First-principles data

Within r²SCAN, CaAl3B (I4mm, tetragonal) is found to have a net magnetic moment of 0.00 μB/formula unit.
TiRuV2O6 (R3, rhombohedral) was studied in DFT-LDA (remark: another spin order may be lower), where its net magnetic moment equals 3.99 μB/formula unit.
albertiniite (FeSO3·3H2O) was studied in r2SCAN+U+rVV10, where its net magnetic moment equals 0.00 μB/formula unit.
Within GGA-PBE, SrCeO3 (Pnma) is found to have a net magnetic moment of 0.00 μB/formula unit.
Pt4SeS3 (P-42m) was studied in r²SCAN, where its net magnetic moment equals 0.00 μB/formula unit.
Th2Ir (P6/mmm, hexagonal) was studied in r2SCAN+rVV10, where its net magnetic moment equals 0.00 μB/formula unit.
NaSrMgAg (P4/nmm, tetragonal) was studied in r²SCAN, where its net magnetic moment equals 0.00 μB/formula unit.
Within vdW-DF-cx, CrPt3Te8 (C2/m, monoclinic) (remark: other calculations of this phase find no net moment) is found to have a net magnetic moment of 2.82 μB/formula unit.
Within r²SCAN, NiAs-type NiTe (P63/mmc) (remark: the magnetic order is undecided) is found to have a net magnetic moment of 0.00 μB/formula unit.
hexagonal perovskite RbMgH3 (P63/mmc) was studied in r²SCAN, where its net magnetic moment equals 0.00 μB/formula unit.
Co2Pt (P-3m1, trigonal) was studied in r2SCAN-L, where its net magnetic moment equals 3.83 μB/formula unit.
Mg40Zn7SnN32 (Imm2, orthorhombic) was studied in r2SCANh, where its net magnetic moment equals 0.00 μB/formula unit.
CaAu2Al (R-3m, rhombohedral) was studied in r²SCAN, where its net magnetic moment equals 0.00 μB/formula unit.
Bi2MnFeO6 (R3, rhombohedral) was studied in MS2 (remark: doubtful: the run may have ended in a false, metastable or unconverged electronic or spin state; another spin order may be lower), where its net magnetic moment equals 3.04 μB/formula unit.
LaCo2H6 (Cmmm, orthorhombic) was studied in r²SCAN, where its net magnetic moment equals 0.00 μB/formula unit.
Si7C (P-43m, cubic) was studied in r²SCAN, where its net magnetic moment equals 0.00 μB/formula unit.
MnPtS2 (R-3m, rhombohedral) was studied in MVS (remark: another spin order may be lower), where its net magnetic moment equals 2.96 μB/formula unit.
TiNiSi-type MnCoGe was studied in GGA-PBEsol, where its net magnetic moment equals 3.60 μB/formula unit.
Within GGA-PBEsol, MnBAsO (Pmc21, orthorhombic) is found to have a net magnetic moment of 0.00 μB/formula unit.
Within GGA-PBEsol, PuGe (Pnma, orthorhombic) (remark: another spin order may be lower) is found to have a net magnetic moment of 5.80 μB/formula unit.
VNi8 (I4/mmm, tetragonal) was studied in r²SCAN, where its net magnetic moment equals 2.84 μB/formula unit.
Within r²SCAN, CaAuP (P63/mmc) is found to have a net magnetic moment of 0.00 μB/formula unit.
lithium lanthanum tungstate (P-1, triclinic) was studied in HSE, where its net magnetic moment equals 0.00 μB/formula unit.
Within r2SCAN+rVV10, ZrNbTe2 (P-6m2, hexagonal) is found to have a net magnetic moment of 0.00 μB/formula unit.
VCuI2F (P2/m, monoclinic) was studied in HSEsol (remark: another spin order may be lower), where its net magnetic moment equals 3.00 μB/formula unit.
Within r2SCAN+D4, AsHBr2 (P21, monoclinic) is found to have a net magnetic moment of 0.00 μB/formula unit.
MoCoB (Pnma) was studied in r²SCAN, where its net magnetic moment equals 0.00 μB/formula unit.
CoPd2 (Immm, orthorhombic) was studied in AM05, where its net magnetic moment equals 2.68 μB/formula unit.
Within GGA-PBEsol, W2Fe3Sb (P63/mmc, hexagonal) (remark: another spin order may be lower) is found to have a net magnetic moment of 4.09 μB/formula unit.
fluorite-type magnesium fluoride was studied in r²SCAN, where its net magnetic moment equals 0.00 μB/formula unit.
Ba2La2Cu2Tc2O11 (P4/mmm, tetragonal) was studied in r2SCAN+rVV10, where its net magnetic moment equals 0.00 μB/formula unit.
Zr2Pb2C (P-3m1, trigonal) was studied in r2SCAN+rVV10 (remark: the magnetic order is undecided), where its net magnetic moment equals 0.34 μB/formula unit.